First-principles data

With DFT (r2SCAN), we obtain for YCo₃ [Cmcm] (remark: not an altermagnet) a transport spin polarization for the optimal current direction of 0.00 %, a largest altermagnetic splitting between spin-up and spin-down bands of 0.00 eV and an average altermagnetic spin splitting of 0.000 eV. With DFT (r2SCAN), we obtain for DyFe₄Al₈ [I4/mmm] (remark: not an altermagnet, but too close in energy to one to be ranked) a transport spin polarization for the optimal current direction of 0.00 %, a largest altermagnetic splitting between spin-up and spin-down bands of 0.00 eV and an average altermagnetic spin splitting of 0.000 eV.